DFT results

At the r2SCAN level, AgIn2S3I in Cm shows a lowest optical phonon at the zone centre (negative if imaginary) of 22.01 cm⁻¹.